formula & symmetry & method & result \\
\hline
GeScSbTe4 & #160 & LDA & volume of the unit cell (hexagonal axes, Z = 3) 600.0 Å³; volume per atom 28.57 Å³ \\
Al2MoNi & #65 & PBEsol & unit cell volume (Z = 2) 106.4 Å³; volume per atom 13.30 Å³ \\
NiGeO3 & #148 & r2SCAN+rVV10 & cell volume V (hexagonal axes, 30 atoms) 285.3 Å³ \\
NiCo2CuAl4 & #166 & PBEsol & unit cell volume (hexagonal axes, Z = 3) 282.7 Å³ \\